| Crystal | Symmetry | Case | Theory | DMFT magnetic-ion character of the band-edge states (lesser of the two edge values, 0 if there is no gap or a broad band defines it) [%] |
|---|---|---|---|---|
| VSe | R-3m, No. 166 | double counting: following, bands: r2scan, kelvin: 600 | r2SCAN+DMFT at 600 K | 88 |